DFT results

At the r2SCAN level, Ca3IrN3 (Cmcm) shows an interband ε2 at 3 eV of 3.0 and an interband ε2 at 5 eV of 4.5.
At the r2SCAN level, B2CoCr2 (P4/mbm) shows an interband ε2 at 0.5 eV of 58, an interband ε2 at 0.75 eV of 40, an interband ε2 at 1 eV of 31, an interband ε2 at 1.25 eV of 28, an interband ε2 at 1.5 eV of 32 and an interband ε2 at 2 eV of 24.
At the r2SCAN level, Pd6CuTe (C2/m) shows an interband ε2 at 0.5 eV of 93, an interband ε2 at 0.75 eV of 72, an interband ε2 at 1 eV of 51, an interband ε2 at 1.25 eV of 40, an interband ε2 at 1.5 eV of 30 and an interband ε2 at 2 eV of 20.
According to r2SCAN+rVV10, Ag2Se4SrTe (Imma) has an interband ε2 at 3 eV of 6.5 and an interband ε2 at 5 eV of 4.6.